Simulation summary

As2CsCu2K3 (Pm) by r2SCAN+rVV10 => electric field gradient Vzz at Cs -8.24 ×10²¹ V/m², quadrupole asymmetry parameter for cesium 0.23, magnitude of CQ(Cs) 0.683 MHz, highest pure quadrupole resonance frequency of cesium 0.146 MHz, electric field gradient Vzz at Cu -9.20 ×10²¹ V/m², quadrupole asymmetry parameter for copper 0.01
Co3MnTa2 (R-3m) by DFT-r2SCAN => net magnetic moment μ 0.62 μB per atom
AgAuRb2S2 (P-6m2) by DFT-PBEsol => wavenumber of the lowest-lying optical phonon at the Brillouin zone centre (negative if imaginary) 39.90 cm^-1
Ag2AlGaSe4 (I-4), +1.6% isotropic strain within the (001) plane by DFT-PBEsol => hole conductivity effective mass (directional harmonic mean) 0.221 m_e, strain energy per atom 2.026 meV atom⁻¹, avg. in-plane stress (+ = tension) 0.845 GPa
F8Na6Pd (Fm-3m) by DFT-r2SCAN => energy above the ground-state hull 19 meV atom⁻¹, E_coh per atom 3.82 eV per atom, ρ_calc 3.33 g/cm^3
layered CoLiO2 by PBE+D3, Reuss's bound, as under hydrostatic pressure => bulk modulus K 153 GPa [observed: bulk modulus 149 GPa]
TaW8 (I4/mmm) by Eliashberg theory (on r2SCAN's linear response, with PBEsol's spin-orbit correction) => Sommerfeld coefficient γ (r2SCAN, SOC-corrected where applicable) 8.68 mJ/(mol K²), anisotropic Eliashberg Tc (r2SCAN, with any spin-orbit correction) 0.0 K, EPC constant λ 0.20, superconducting critical temperature Tc from the isotropic Eliashberg equations 0.0 K, λ × mean-squared phonon energy from r2SCAN (SOC correction included, if any) 85 meV², Allen-Dynes logarithmic average frequency ωln (r2SCAN, any SOC correction included) 19.0 meV
HfPd5Pt6 (P2/m) by DFT-r2SCAN => spectral reflectance R(λ) at 450 nm 60 %, spectral reflectance R(λ) at 550 nm 69 %, spectral reflectance R(λ) at 633 nm 70 %, spectral reflectance R(λ) at 650 nm 70 %
La3O16SrV4 (P-4m2) by DFT-r2SCAN => ρ_calc 4.35 g/cm^3
CuTe3TiTl (P21/m) by DFT-r2SCAN => net magnetic moment μ 0.00 μB per atom
NiRhY (Imma) by HISS => N(E) within ~0.2 eV of EF 0.691 states/eV per atom
HfSiO4 (I41/amd), Si on Hf's site next to a vacancy of O by DFT-r2SCAN => metastable ε(+2/+1) − Ev 2.87 eV, metastable ε(+1/0) − Ev 2.88 eV
O9P3Sn (P-6c2) by DFT-r2SCAN => Sn 5s orbital occupancy per atom 1.2, VBM-referenced center of mass of the occupied Sn 5s partial DOS -5.68 eV, Sn 5p orbital occupancy per atom 0.9, VBM-referenced center of mass of the occupied Sn 5p partial DOS -8.04 eV, P 3p orbital occupancy per atom 1.0, VBM-referenced center of mass of the occupied P 3p partial DOS -8.25 eV
Al5As3Bi3In (P3m1) by PET-OMAD-S (machine-learned potential) => wavenumber of the lowest-lying optical phonon at the Brillouin zone centre (negative if imaginary) 25.35 cm^-1, isotropic average of the lattice thermal conductivity tensor at 300 K 6.765 W/mK, 300 K lattice thermal conductivity (LTC) transverse to the c axis 7.669 W/mK, c-axis component of the lattice thermal conductivity tensor at 300 K 4.955 W/mK, κl,avg (300 K, no isotope scattering) 6.766 W/mK
amorphous Ge27In20Se36Te17 by r2SCAN+rVV10 (remark: a learned potential made the glass) => volumetric mass density 5.368 g/cm^3, Young's modulus E 31.0 GPa, average coordination number 3.21, bond length averaged over all bonds 2.667 Å, energy of formation -0.253 eV per atom
CuMnS4Sb (Imma), temperature: 300 K by DFT-r2SCAN (remark: metallic, and in good metals electrons carry most of the heat; the lattice part leaves out scattering by electrons, so may be too high) => κL 3.9 W/mK, κL (isotopically pure) 3.9 W/mK, lattice thermal conductivity κL for 100 nm grains 2.2 W/mK, thermal diffusivity due to phonons 2.0 mm²/s, volumetric specific heat at constant volume 1.95 MJ/(m³ K), heat-capacity-weighted anharmonic linewidth-to-frequency ratio in percent 3.6